Computed values

formula	symmetry	case	theory	linear specific heat coefficient γ [mJ/(mol K²)]	measured
HfIr6Sc4Ti	C2/m, no. 12	-	PBEsol+DMFT	10.92	-
Ti2AlN	P63/mmc	-1.6% uniaxial strain along [0001]	PBEsol+DMFT	5.252	unstrained Ti2AlN (MAX phase, P63/mmc): Sommerfeld coefficient = 5.92 mJ/(mol K²) (low-temperature heat capacity)
Co3N	P6322	-2.25% biaxial strain in the (11-20) plane	PBEsol+DMFT	39.544	-
Hf6TiMoC6N2	Imm2	-	PBEsol+DMFT	13.17	-
Cr3Co	Pm-3n	-	PBEsol+DMFT	26.460	-
Co4HfSc3	Pmmm, no. 47	ε_biax = +0.75% in the (001) plane	PBEsol+DMFT	23.312	-
(110) Al2IrV surface	Fm-3m, no. 225	4.3 Å thick film	PBEsol+DMFT	29.056	-
Nb2Re2S5Te3	P3m1	-1% biaxial strain in the (0001) plane	PBEsol+DMFT	28.21	-